## Ca2ZnAsSb in No. 36
GGA-PBEsol results
unit cell volume: 504.4 Å³
number of formula units Z: 4

## RbCaSbBr6 in No. 162
PET-OMat-S (machine-learned potential) results
unit cell volume: 715.2 Å³
number of formula units Z: 2
volume per atom: 39.73 Å³

## Sr2MgWS6 in No. 87
GGA-PBEsol results
conventional cell volume (20 atoms): 427.6 Å³

## ZrHf2SSe5 in No. 156
rVV10 results
conventional cell volume (9 atoms): 228.3 Å³
volume per atom: 25.36 Å³

## TaNbMoP3 in No. 156
GGA-PBEsol results
cell volume V (6 atoms): 90.26 Å³

## BiTaBr2F6 in C2
r²SCAN+rVV10 results
volume of the conventional unit cell (Z = 2): 370.2 Å³

## WNi4 in I4/m
HSE results
unit cell volume: 113.0 Å³
number of atoms in the cell: 10

## TaNbInC in No. 164
SCAN results
cell volume (Z = 2): 124.4 Å³

## K3CeNp2O9 in No. 8
r²SCAN results
unit-cell volume: 478.5 Å³
number of atoms in the cell: 30

## Ruddlesden-Popper Sr2ZrO4
GGA-PBE results
conventional cell volume (14 atoms): 223.8 Å³

## CoNiSi in No. 62
r²SCAN results
unit-cell volume (12 atoms): 127.7 Å³

## Mg2BeHgZn2S6 in No. 5
r²SCAN results
unit-cell volume: 491.7 Å³
number of formula units Z: 2